First-principles data

We ran r2SCAN+rVV10 on amorphous Al18.5B13.3Si7.7Ba3.4O37.6N19.4 (remark: a learned potential made the glass) and found that its phonon entropy Sph (T = 300 K) is 1.61 k_B per atom and its zero-point vibrational energy (ZPVE) is 105 meV atom⁻¹.